Simulation summary

Ta3Br7 (Cmce); r2SCAN+rVV10; hole mass (along b): 7.6 m_e; hole mass (along a): 9.3 m_e; hole mass (along c): 13 m_e
CuNiFe4O8 (C2/m); r2SCAN+U; hole mass (at 5° from the normal to the bc plane): 1.8 m_e; hole mass (at 5° from c): 5.0 m_e; hole mass (along b): 6.9 m_e
rhombohedral CrCo₃Mg₂S₈ (R-3m); r2SCAN; hole mass (in the ab plane): 4.9 m_e; hole mass (along c): 7.0 m_e
LiScP2O7 (P21); r2SCAN; hole mass (at 5° from a): 3.4 m_e; hole mass (at 5° from the normal to the ab plane): 26 m_e; hole mass (along b): 32 m_e
ZnS2O6·6H2O (P-1); r2SCAN+rVV10; hole mass (at 4° from a): 4.8 m_e; hole mass (at 12° from b): 9.6 m_e; hole mass (at 10° from the normal to the ab plane): 43 m_e
monoclinic InNa₃As₂ (P2₁/c); r2SCAN; hole mass (along b): 0.27 m_e; hole mass (at 19° from a): 1.1 m_e; hole mass (at 19° from the normal to the ab plane): 2.2 m_e
orthorhombic Y₃O₄Cl (Cmcm); r2SCAN; hole mass (along a): 1.5 m_e; hole mass (along b): 2.0 m_e; hole mass (along c): 5.3 m_e
orthorhombic ZnSrBaS₃ (Pnma); r2SCAN+rVV10; hole mass (along c): 0.79 m_e; hole mass (along a): 1.2 m_e; hole mass (along b): 4.1 m_e
orthorhombic AlCuBi₂S₅ (Cmc2₁); r2SCAN; hole mass (along a): 0.43 m_e; hole mass (along c): 1.5 m_e; hole mass (along b): 34 m_e
monoclinic MoAs₂O₇ (P2₁/c); r2SCAN+U+rVV10; hole mass (along b): 1.3 m_e; hole mass (at 16° from the normal to the ab plane): 24 m_e
triclinic HgSrLi₂F₈ (P-1); r2SCAN; hole mass (at 13° from the normal to the ab plane): 4.2 m_e; hole mass (at 19° from a): 8.6 m_e; hole mass (at 19° from b): 36 m_e
monoclinic Nd₅As₄O₁₂Cl₃ (P2/c); r2SCAN; hole mass (along b): 1.6 m_e; hole mass (at 5° from the normal to the bc plane): 8.2 m_e; hole mass (at 5° from c): 26 m_e
monoclinic PbLi₁₀Si₂O₁₀ (C2/m); r2SCAN; hole mass (along b): 2.7 m_e; hole mass (along c): 6.7 m_e
orthorhombic GaSr₃Sb₃ (Cmce); r2SCAN+rVV10; hole mass (along c): 0.32 m_e; hole mass (along b): 0.51 m_e; hole mass (along a): 0.82 m_e
NaGdBr4 (P-1); r2SCAN+rVV10; hole mass (at 24° from [1−11]): 1.3 m_e; hole mass (at 17° from [10−1]): 3.4 m_e; hole mass (at 25° from [111]): 4.5 m_e
triclinic CmPSe₄ (P-1); r2SCAN+rVV10; hole mass (at 7° from the normal to the bc plane): 1.0 m_e; hole mass (at 21° from c): 1.9 m_e; hole mass (at 20° from the normal to the ac plane): 7.9 m_e